{"formula": "MgCa6Ba", "sg": "No. 166", "xc": "r2SCAN", "electric field gradient Vzz at Ba [×10²¹ V/m²]": 0.11, "asymmetry parameter η of the Ba EFG tensor": 0.00, "modulus of the barium nuclear quadrupole coupling e²Qq/h [MHz]": 0.638, "maximum barium nuclear quadrupole resonance (NQR) frequency [MHz]": 0.319, "electric field gradient Vzz at Mg [×10²¹ V/m²]": 0.69, "asymmetry parameter η of the Mg EFG tensor": 0.00}
{"formula": "CuPdMn2Sb2", "sg": "No. 160", "xc": "r2SCAN", "electric field gradient Vzz at Pd [×10²¹ V/m²]": 0.75, "asymmetry parameter η of the Pd EFG tensor": 0.00, "modulus of the palladium nuclear quadrupole coupling e²Qq/h [MHz]": 11.9, "maximum palladium nuclear quadrupole resonance (NQR) frequency [MHz]": 3.58, "electric field gradient Vzz at Cu [×10²¹ V/m²]": -0.67, "asymmetry parameter η of the Cu EFG tensor": 0.00}
{"formula": "C12H9Cl5FeN3P3", "sg": "P21/m", "xc": "r²SCAN+rVV10", "electric field gradient Vzz at Fe [×10²¹ V/m²]": 10.6, "asymmetry parameter η of the Fe EFG tensor": 0.31}
{"formula": "ZrKCsCl6", "sg": "No. 163", "xc": "r²SCAN+rVV10", "electric field gradient Vzz at Cl [×10²¹ V/m²]": 5.98, "asymmetry parameter η of the Cl EFG tensor": 0.10, "modulus of the chlorine nuclear quadrupole coupling e²Qq/h [MHz]": 11.8, "maximum chlorine nuclear quadrupole resonance (NQR) frequency [MHz]": 5.92}
{"formula": "SnSc4SbO", "sg": "No. 63", "xc": "r2SCAN", "electric field gradient Vzz at Sn [×10²¹ V/m²]": -1.68, "asymmetry parameter η of the Sn EFG tensor": 0.18, "electric field gradient Vzz at Sb [×10²¹ V/m²]": -0.99, "asymmetry parameter η of the Sb EFG tensor": 0.20, "modulus of the antimony nuclear quadrupole coupling e²Qq/h [MHz]": 13.0, "maximum antimony nuclear quadrupole resonance (NQR) frequency [MHz]": 3.87}
{"formula": "RaBr2F8", "sg": "No. 82", "xc": "r2SCAN", "electric field gradient Vzz at Br [×10²¹ V/m²]": -160, "asymmetry parameter η of the Br EFG tensor": 0.02, "modulus of the bromine nuclear quadrupole coupling e²Qq/h [MHz]": 1192, "maximum bromine nuclear quadrupole resonance (NQR) frequency [MHz]": 596}
{"formula": "V2ThCaO8", "sg": "No. 119", "xc": "r2SCAN", "electric field gradient Vzz at Ca [×10²¹ V/m²]": 1.40, "asymmetry parameter η of the Ca EFG tensor": 0.00, "modulus of the calcium nuclear quadrupole coupling e²Qq/h [MHz]": 1.38, "maximum calcium nuclear quadrupole resonance (NQR) frequency [MHz]": 0.297, "electric field gradient Vzz at Th [×10²¹ V/m²]": 2.99, "asymmetry parameter η of the Th EFG tensor": 0.00}
{"formula": "Ga8MnSc2", "sg": "No. 123", "xc": "r2SCAN", "electric field gradient Vzz at Sc [×10²¹ V/m²]": -0.01, "electric field gradient Vzz at Mn [×10²¹ V/m²]": -2.11, "asymmetry parameter η of the Mn EFG tensor": 0.00, "modulus of the manganese nuclear quadrupole coupling e²Qq/h [MHz]": 16.9, "maximum manganese nuclear quadrupole resonance (NQR) frequency [MHz]": 5.06}
{"formula": "Pd4Ca2Ge3Si", "sg": "No. 115", "xc": "r2SCAN", "electric field gradient Vzz at Ca [×10²¹ V/m²]": 0.63, "asymmetry parameter η of the Ca EFG tensor": 0.27, "modulus of the calcium nuclear quadrupole coupling e²Qq/h [MHz]": 0.619, "maximum calcium nuclear quadrupole resonance (NQR) frequency [MHz]": 0.132, "electric field gradient Vzz at Si [×10²¹ V/m²]": -3.60, "asymmetry parameter η of the Si EFG tensor": 0.00}
{"formula": "UHIBr", "sg": "R3m", "xc": "r²SCAN+rVV10", "electric field gradient Vzz at H [×10²¹ V/m²]": -0.40, "asymmetry parameter η of the H EFG tensor": 0.09, "modulus of the hydrogen nuclear quadrupole coupling e²Qq/h [MHz]": 0.027, "maximum hydrogen nuclear quadrupole resonance (NQR) frequency [MHz]": 0.021, "electric field gradient Vzz at I [×10²¹ V/m²]": 9.19, "asymmetry parameter η of the I EFG tensor": 0.00}
{"formula": "CuLa2Si", "sg": "No. 38", "xc": "r2SCAN", "electric field gradient Vzz at Cu [×10²¹ V/m²]": 7.10, "asymmetry parameter η of the Cu EFG tensor": 0.55, "modulus of the copper nuclear quadrupole coupling e²Qq/h [MHz]": 37.8, "maximum copper nuclear quadrupole resonance (NQR) frequency [MHz]": 19.8, "electric field gradient Vzz at Si [×10²¹ V/m²]": -1.21, "asymmetry parameter η of the Si EFG tensor": 0.50}
{"formula": "α-cesium bifluoride", "xc": "r2SCAN", "electric field gradient Vzz at Cs [×10²¹ V/m²]": -3.34, "asymmetry parameter η of the Cs EFG tensor": 0.00, "modulus of the cesium nuclear quadrupole coupling e²Qq/h [MHz]": 0.277, "maximum cesium nuclear quadrupole resonance (NQR) frequency [MHz]": 0.059, "electric field gradient Vzz at H [×10²¹ V/m²]": 0.77, "asymmetry parameter η of the H EFG tensor": 0.04}
{"formula": "LaYCr2C3", "sg": "Cm", "xc": "r2SCAN", "electric field gradient Vzz at La [×10²¹ V/m²]": -18.4, "asymmetry parameter η of the La EFG tensor": 0.07, "modulus of the lanthanum nuclear quadrupole coupling e²Qq/h [MHz]": 91.8, "maximum lanthanum nuclear quadrupole resonance (NQR) frequency [MHz]": 19.7, "electric field gradient Vzz at Y [×10²¹ V/m²]": 7.41, "asymmetry parameter η of the Y EFG tensor": 0.65}
{"formula": "Sn3AuPt4Ba2", "sg": "No. 115", "xc": "r2SCAN", "electric field gradient Vzz at Ba [×10²¹ V/m²]": -1.08, "modulus of the barium nuclear quadrupole coupling e²Qq/h [MHz]": 6.17, "maximum barium nuclear quadrupole resonance (NQR) frequency [MHz]": 3.09}
{"formula": "In3KO2F6", "sg": "No. 164", "xc": "r2SCAN", "electric field gradient Vzz at K [×10²¹ V/m²]": -2.03, "asymmetry parameter η of the K EFG tensor": 0.00, "modulus of the potassium nuclear quadrupole coupling e²Qq/h [MHz]": 2.96, "maximum potassium nuclear quadrupole resonance (NQR) frequency [MHz]": 1.48, "electric field gradient Vzz at In [×10²¹ V/m²]": -19.4, "asymmetry parameter η of the In EFG tensor": 0.16}
{"formula": "Al3ScN4", "sg": "No. 8", "xc": "r2SCAN", "electric field gradient Vzz at Sc [×10²¹ V/m²]": -2.33, "asymmetry parameter η of the Sc EFG tensor": 0.87, "modulus of the scandium nuclear quadrupole coupling e²Qq/h [MHz]": 12.4, "maximum scandium nuclear quadrupole resonance (NQR) frequency [MHz]": 2.44}